First-principles data

compound, space group, system, method, result
Sc9Al3O2, "P-3m1, #164", -, MACE-MPA-0 (machine-learned potential), elastic constant C44 42.65 GPa; Poisson's ratio (Hill average) 0.233; longitudinal speed of sound in a polycrystal 6.510 km/s; transverse speed of sound in a polycrystal 3.843 km/s; elastic Debye temperature 479.7 K
KCrP2Se5S2, C2, -, r2SCAN+rVV10 shifted to the HSE06 gap, refractive index at long wavelengths 2.47; electronic permittivity 6.08; refractive index at 589 nm 2.70; birefringence at long wavelengths 0.213; birefringence at 589 nm 0.327; onset of direct absorption at 1 per μm 2.61 eV
Ba2Sr2Pd, P4/mmm, -, r2SCAN, mean Bader charge (Ba) 0.87 e; mean Bader charge (Sr) 0.09 e; mean Bader charge (Pd) -1.91 e
Zr5Sb3N, "P6_3/mcm, #193", (10-11)-oriented surface, r2SCAN, surface energy 1.16 J/m²